Simulation summary

BaMn(SO4)2 (space group P321, trigonal)
functional: r2SCAN+U
rigidity modulus: 25.8 GPa
Young modulus: 60.9 GPa
Poisson's ratio: 0.18
ρ_calc: 3.69 g/cc
inverse volume compressibility: 28.1 GPa
A^U: 1.1

La3Zn2Al (space group P-3m1, trigonal)
functional: r2SCAN
rigidity modulus: 26.5 GPa
Young modulus: 67.2 GPa
Poisson's ratio: 0.27
ρ_calc: 5.90 g/cc
inverse volume compressibility: 48.3 GPa
A^U: 1.0

Na2Zn2Si2O7 (space group Ama2, orthorhombic)
functional: r2SCAN
rigidity modulus: 41.1 GPa
Young modulus: 103 GPa
Poisson's ratio: 0.26
ρ_calc: 3.59 g/cc
inverse volume compressibility: 68.7 GPa
A^U: 0.41

Ca3TeO4Br2 (space group Amm2)
functional: r2SCAN
rigidity modulus: 15.0 GPa
Young modulus: 40.3 GPa
Poisson's ratio: 0.34
ρ_calc: 4.10 g/cc
inverse volume compressibility: 37.3 GPa
A^U: 21

Y3IrPtAgIn3 (space group P-6, hexagonal)
functional: r2SCAN
rigidity modulus: 40.7 GPa
Young modulus: 107 GPa
Poisson's ratio: 0.32
ρ_calc: 9.32 g/cc
inverse volume compressibility: 99.0 GPa
A^U: 0.75

tetragonal Pt2Si
functional: r2SCAN
rigidity modulus: 75 GPa
Young modulus: 203 GPa

Mg2Zn2Al3 (space group C2/m)
functional: r2SCAN
rigidity modulus: 30.7 GPa
Young modulus: 80.2 GPa
Poisson's ratio: 0.30
ρ_calc: 3.49 g/cc
inverse volume compressibility: 68.0 GPa
A^U: 0.41

Y3NiZn3Ge2 (space group P-62m, hexagonal)
functional: r2SCAN
rigidity modulus: 54.1 GPa
Young modulus: 135 GPa
Poisson's ratio: 0.25
ρ_calc: 6.51 g/cc
inverse volume compressibility: 87.1 GPa
A^U: 1.0

Y2CoCu (space group Amm2, orthorhombic)
functional: r2SCAN
rigidity modulus: 24.7 GPa
Young modulus: 66.1 GPa
Poisson's ratio: 0.34
ρ_calc: 5.94 g/cc
inverse volume compressibility: 66.4 GPa
A^U: 0.38

Mn5Co6Ge (space group Immm, orthorhombic)
functional: r2SCAN
rigidity modulus: 122 GPa
Young modulus: 305 GPa
Poisson's ratio: 0.25
ρ_calc: 8.45 g/cc
inverse volume compressibility: 207 GPa
A^U: 0.54

MoO(OH) (space group R3m, rhombohedral)
functional: r2SCAN+U
rigidity modulus: 35 GPa
Young modulus: 96 GPa

Y3MgIr2 (space group P4/mmm, tetragonal)
functional: r2SCAN
rigidity modulus: 28.4 GPa
Young modulus: 75.5 GPa
Poisson's ratio: 0.33
ρ_calc: 8.30 g/cc
inverse volume compressibility: 68.9 GPa
A^U: 2.0

Y3GaSe2 (space group Immm, orthorhombic)
functional: r2SCAN
rigidity modulus: 46 GPa
Young modulus: 114 GPa

Nb2O3 (space group C2/c)
functional: r2SCAN
rigidity modulus: 114 GPa
Young modulus: 294 GPa

LiCdPO4 (space group Pna21, orthorhombic)
functional: r2SCAN
rigidity modulus: 35.2 GPa
Young modulus: 91.7 GPa
Poisson's ratio: 0.30
ρ_calc: 4.39 g/cc
inverse volume compressibility: 76.9 GPa
A^U: 0.22

ScPd2Si (space group Cmcm)
functional: r2SCAN
rigidity modulus: 61.4 GPa
Young modulus: 162 GPa
Poisson's ratio: 0.32
ρ_calc: 7.47 g/cc
inverse volume compressibility: 151 GPa
A^U: 1.4

Al7BN8 (space group Cm, monoclinic)
functional: r2SCAN
rigidity modulus: 139 GPa
Young modulus: 344 GPa
Poisson's ratio: 0.24
ρ_calc: 3.30 g/cc
inverse volume compressibility: 221 GPa
A^U: 0.05

La8Sn5Te (space group I-4, tetragonal)
functional: r2SCAN
rigidity modulus: 25.8 GPa
Young modulus: 66.0 GPa
Poisson's ratio: 0.28
ρ_calc: 6.44 g/cc
inverse volume compressibility: 49.8 GPa
A^U: 0.22

CaP2O6 (space group C2/c, monoclinic)
functional: r2SCAN+rVV10
rigidity modulus: 21 GPa
Young modulus: 56 GPa
experimental value: CaP2O6 (amorphous): Young's modulus = 55.3 GPa (293 K)

SrRh6SiP3 (space group P-6m2, hexagonal)
functional: r2SCAN
rigidity modulus: 70.8 GPa
Young modulus: 190 GPa
Poisson's ratio: 0.34
ρ_calc: 8.62 g/cc
inverse volume compressibility: 204 GPa
A^U: 0.58

Nb2S (space group Fmm2, orthorhombic)
functional: r2SCAN+D4
rigidity modulus: 99 GPa
Young modulus: 252 GPa

C12H12N2Te2 (space group P-1, triclinic)
functional: r2SCAN+rVV10
rigidity modulus: 5.7 GPa
Young modulus: 14.6 GPa
Poisson's ratio: 0.28
ρ_calc: 2.33 g/cc
inverse volume compressibility: 10.6 GPa
A^U: 2.4

TeSO4 (space group Cc, monoclinic)
functional: r2SCAN
rigidity modulus: 19 GPa
Young modulus: 46 GPa

chalcopyrite CuGaTe2
functional: r2SCAN+rVV10
rigidity modulus: 28 GPa
Young modulus: 73 GPa
experimental value: Young's modulus = 60.4 GPa (chalcopyrite, ultrasound)

Co2(OH)3Cl (space group C2/m, monoclinic)
functional: r2SCAN+U
rigidity modulus: 25.4 GPa
Young modulus: 66.8 GPa
Poisson's ratio: 0.31
ρ_calc: 3.46 g/cc
inverse volume compressibility: 59.7 GPa
A^U: 0.84

CuMnFeO4 (space group P4122, tetragonal)
functional: r2SCAN+U
rigidity modulus: 63.5 GPa
Young modulus: 169 GPa
Poisson's ratio: 0.33
ρ_calc: 5.41 g/cc
inverse volume compressibility: 169 GPa
A^U: 0.28

Fe5Co3 (space group Im-3m, cubic)
functional: r2SCAN
rigidity modulus: 121 GPa
Young modulus: 304 GPa

Te2O5 (space group P21)
functional: r2SCAN
rigidity modulus: 44.8 GPa
Young modulus: 104 GPa
Poisson's ratio: 0.17
ρ_calc: 5.58 g/cc
inverse volume compressibility: 42.2 GPa
A^U: 3.3
experimental value: density = 5.69 g/cm³

ZnIn2O4 (space group Pnma)
functional: r2SCAN
rigidity modulus: 42.3 GPa
Young modulus: 113 GPa
Poisson's ratio: 0.34
ρ_calc: 6.62 g/cc
inverse volume compressibility: 110 GPa
A^U: 2.3

Zr2Pt2N (space group P-3m1, trigonal)
functional: r2SCAN
rigidity modulus: 55 GPa
Young modulus: 148 GPa

CoNi2 (space group P21/m)
functional: r2SCAN
rigidity modulus: 91.4 GPa
Young modulus: 241 GPa
Poisson's ratio: 0.32
ρ_calc: 9.23 g/cc
inverse volume compressibility: 222 GPa
A^U: 0.36

Li2RhGa (space group F-43m, cubic)
functional: r2SCAN
rigidity modulus: 37.9 GPa
Young modulus: 99.8 GPa
Poisson's ratio: 0.32
ρ_calc: 5.91 g/cc
inverse volume compressibility: 90.3 GPa
A^U: 2.1